First-principles data

Task: estimate the r2SCAN + SOC result for triclinic AgCr2O6 (space group P-1, No. 2).
Answer: net spin magnetization 0.09 T

Q: What does r2SCAN + SOC give for monoclinic FeCo2Pt8 (space group C2/m, No. 12)?
A: The net spin magnetization is 0.76 T.